Computed values

Q: What does DFT-PBE give for AuCu4 (R-3m)?
A: The conventional cell volume (hexagonal axes, 15 atoms) is 203.8 Å³.